The 121Sb Mössbauer spectrum of Sr8Sb5I (space group I-4) was studied in r2SCAN+rVV10, where its mean isomer shift against InSb equals 1.47 mm/s.